First-principles data

Crystal; Space group; Functional; Remark; Result
InPS4; I-4; PET-OMAD-S (machine-learned potential); -; unit-cell volume (12 atoms) 287.8 Å³
Bi2CN2O2; P6_3/mmc, hexagonal; r²SCAN; -; unit-cell volume (14 atoms) 219.3 Å³
Th3Au4; R-3; r²SCAN; -; "unit-cell volume (hexagonal axes) 1037 Å³; number of atoms in the cell 42; volume per atom 24.69 Å³"
Ca3Sb2F; Pnma, orthorhombic; r2SCAN+rVV10; -; unit-cell volume (Z = 4) 636.7 Å³
ScBiAl2O6; R3, rhombohedral; PBE; -; "unit-cell volume (hexagonal axes) 338.6 Å³; number of atoms in the cell 30"
Nb2ZnCl6; C2/m, monoclinic; rVV10; -; unit-cell volume (Z = 2) 380.0 Å³
MnSbTe; P21/c; PBEsol; -; "unit-cell volume 250.7 Å³; number of formula units Z 4"
MnInAl2; I4/mmm, tetragonal; LDA; -; "unit-cell volume 120.3 Å³; number of formula units Z 2; volume per atom 15.04 Å³"
AgMgSeI; Pca2_1, orthorhombic; r2SCAN+rVV10; -; "unit-cell volume (16 atoms) 478.7 Å³; volume per atom 29.92 Å³"
LiNi2P2; I4/mmm, tetragonal; PBEsol; -; "unit-cell volume 126.4 Å³; number of formula units Z 2"
PdNiSi2; Pmn2_1, orthorhombic; r2SCAN+rVV10; -; "unit-cell volume 106.5 Å³; number of atoms in the cell 8; volume per atom 13.31 Å³"
Mn9Ir4Pd7; P4/m, tetragonal; r²SCAN; -; "unit-cell volume (20 atoms) 286.8 Å³; volume per atom 14.34 Å³"
Sc2Ni3Be14; R-3m; r²SCAN; -; "unit-cell volume (hexagonal axes, 57 atoms) 565.4 Å³; volume per atom 9.920 Å³"
MgZr2O5; Cmcm; rigid-ion Morse (force field); -; unit-cell volume (32 atoms) 442.0 Å³
KTlBr2; P4/mmm, tetragonal; LDA; -; unit-cell volume (Z = 1) 112.4 Å³
Ag6SbAsO8; P23, cubic; vdW-DF3-opt1; -; "unit-cell volume 236.1 Å³; number of atoms in the cell 16"
Zn2Pb2As3P; C2, monoclinic; PET-OMat-S (machine-learned potential); -; unit-cell volume (16 atoms) 430.2 Å³
Sr2LaO3; I4/mmm, tetragonal; r2SCAN+rVV10; -; "unit-cell volume (Z = 2) 202.6 Å³; volume per atom 16.88 Å³"
CsAsF4; C2; HSE06; -; unit-cell volume (12 atoms) 267.3 Å³
Ba3PtSn; Pnma, orthorhombic; r²SCAN; -; "unit-cell volume (Z = 4) 840.8 Å³; volume per atom 42.04 Å³"
K5Cl3Br2; C2/m, monoclinic; PBE; -; "unit-cell volume 682.5 Å³; number of formula units Z 2; volume per atom 34.13 Å³"
Hf3BiN; Pm-3m, cubic; PBE; -; "unit-cell volume 93.55 Å³; number of atoms in the cell 5"
In2O(PO4); P-1; HSEsol; -; unit-cell volume (Z = 2) 195.7 Å³
Ga-III; -; r²SCAN; -; "unit-cell volume 35.68 Å³; number of atoms in the cell 2"
antiperovskite Mn4N; Pm-3m; r²SCAN; doubtful; "unit-cell volume 63.56 Å³; number of atoms in the cell 5; volume per atom 12.71 Å³"
C6H8N3O5Re; P-1, triclinic; r2SCAN+D3(BJ); -; unit-cell volume (Z = 2) 459.1 Å³
Y2ScCu2AgO6; C2, monoclinic; MACE-MPA-0+D3(BJ) (machine-learned potential); -; "unit-cell volume 360.2 Å³; number of formula units Z 2; volume per atom 15.01 Å³"
Sr2Co6Al3Ga; P-6m2, hexagonal; PBEsol; -; "unit-cell volume 182.6 Å³; number of atoms in the cell 12; volume per atom 15.22 Å³"
BaSbTe2F; P2_1/c, monoclinic; SevenNet-l3i5+D3(BJ) (machine-learned potential); -; unit-cell volume (Z = 4) 599.1 Å³
Mg2Zn3Se2Te3; R3m, rhombohedral; PBE; -; "unit-cell volume (hexagonal axes) 859.2 Å³; number of formula units Z 3"
SrPd6Bi4; P-6m2; r²SCAN; -; unit-cell volume (11 atoms) 238.6 Å³
HfGeBi; P4/nmm, tetragonal; r²SCAN; -; unit-cell volume (6 atoms) 131.6 Å³